With DFT (r2SCAN), we obtain for EuPt2Al2 (space group P4/nmm, #129) a cell volume V of 191.5 Å³ and a number of atoms in the cell of 10.
Calculations on ZrNi2Si3 (space group I4/mmm, #139) with DFT-PBEsol yield a unit cell volume of 331.0 Å³ and a number of atoms in the cell of 24.
Calculations on Mn4CuGa (space group P4/mmm, #123) with DFT (r2SCAN) yield a conventional cell volume (6 atoms) of 83.34 Å³.
Calculations on ZrAsF (space group P4/nmm, #129) with r2SCAN+rVV10 yield a cell volume V (6 atoms) of 117.8 Å³.
With r2SCAN+D3(BJ), we obtain for As3Se2SCl3 (space group R3, #146) a unit cell volume (hexagonal axes, Z = 3) of 631.0 Å³.
Calculations on YGa (space group Cmcm, #63) with hybrid DFT (HSE06) yield a cell volume of 192.7 Å³ and a number of atoms in the cell of 8.
Calculations on Ag3As (space group Pm-3m) with DFT-PBE yield a volume of the conventional unit cell of 73.79 Å³ and a number of atoms in the cell of 4.
With DFT (r2SCAN), we obtain for Cs2HgO2 (space group I4/mmm, #139) a conventional cell volume (10 atoms) of 284.0 Å³.
Calculations on ordered cubic perovskite Pb2InNbO6 with DFT (LDA) yield a unit cell volume (Z = 4) of 528.5 Å³.
Calculations on Cu4Al4Si7P12Se4 (space group P-4, #81) with hybrid DFT (HSE06) yield a volume of the unit cell of 600.2 Å³ and a number of formula units Z of 1.
With hybrid DFT (HSE06), we obtain for CaCu2SiSe4 (space group Pmn2_1, #31) a unit cell volume of 380.6 Å³, a number of formula units Z of 2 and a volume per atom of 23.79 Å³.
With r2SCAN+rVV10, we obtain for RbLi2Bi2SbTe3Se3 (space group Cm, #8) a conventional cell volume of 1521 Å³, a number of atoms in the cell of 48 and a volume per atom of 31.69 Å³.
With SCAN+rVV10, we obtain for VTe2 (space group P-3m1, #164) a volume of the conventional unit cell of 76.50 Å³, a number of atoms in the cell of 3 and a volume per atom of 25.50 Å³.
With Stillinger-Weber (force field), we obtain for Cd2HgSe3 (space group Imm2, #44) a cell volume (12 atoms) of 334.0 Å³ and a volume per atom of 27.84 Å³.
With DFT (r2SCAN), we obtain for In2Ga2AlSb5 (space group C222_1, #20) a cell volume V of 1257 Å³, a number of formula units Z of 4 and a volume per atom of 31.43 Å³.
With DFT-PBEsol, we obtain for Pb4PtIr3O14 (space group R-3m, #166) a cell volume (hexagonal axes, Z = 3) of 813.1 Å³ and a volume per atom of 12.32 Å³.
Calculations on SrAuAs (space group P-6m2, #187) with DFT-PBEsol yield a unit cell volume of 72.97 Å³ and a number of atoms in the cell of 3.
With DFT-PBE, we obtain for ZrCoCuAs (space group I41/amd) a cell volume V of 478.4 Å³ and a number of formula units Z of 8.
Calculations on CeRu4Si4 (space group I4/mmm, #139) with DFT (r2SCAN) yield a conventional cell volume of 267.7 Å³, a number of formula units Z of 2 and a volume per atom of 14.87 Å³.
Calculations on CsLaSe2 (space group P-3m1) with MS0 yield a conventional cell volume (4 atoms) of 148.1 Å³ and a volume per atom of 37.03 Å³.
With PET-OMAD-S (machine-learned potential), we obtain for SrLaRu2Ge2 (space group P4mm, #99) a cell volume of 131.2 Å³ and a number of atoms in the cell of 6.
With r2SCAN+rVV10, we obtain for TaNiB (space group Cmcm) a cell volume (12 atoms) of 130.8 Å³.
Calculations on Ag2FeSnS4 (space group Fmm2, #42) with hybrid DFT (HSE06) yield a unit-cell volume of 747.6 Å³ and a number of atoms in the cell of 32.
With hybrid DFT (HSE06), we obtain for Mg3WN4 (space group I-43m, #217) a volume of the unit cell (Z = 8) of 644.5 Å³ and a volume per atom of 10.07 Å³.